Computed values

orthorhombic AlB₄Ca in #65 | r2SCAN | formation energy per atom: -0.35 eV atom⁻¹
TiCuSi in P4/nmm | PBE | formation energy per atom: -0.54 eV atom⁻¹